DFT results

[r2SCAN meta-GGA] orthorhombic W5CrIr6 intermetallic in Immm: electrons per atom (filled shells, W 5d) = 4.9, band centre from the Fermi level (filled shells, W 5d) = -3.34 eV, electrons per atom (filled shells, Cr 3d) = 5.0, band centre from the Fermi level (filled shells, Cr 3d) = -2.16 eV, electrons per atom (filled shells, Ir 5d) = 7.8, band centre from the Fermi level (filled shells, Ir 5d) = -3.72 eV
[r2SCAN meta-GGA] RbK2MnH6 in Fm-3m: energy above hull = 35 meV/atom, cohesive energy = 2.17 eV/atom, density = 2.41 g/cm³
[OFR2] CuSe in Pmmn, on the lattice of CuTe: density of states within about 0.2 eV of the Fermi level = 0.701 states/eV per atom
[r2SCAN+rVV10 shifted to the HSE06 gap] rhombohedral Cs3Ce3ThSe8 (cesium cerium thorium selenide) in R-3m: refractive index at long wavelengths = 2.05, electronic permittivity = 4.19, refractive index at 589 nm = 2.11, birefringence at long wavelengths = 0.104, birefringence at 589 nm = 0.122, Abbe number = 22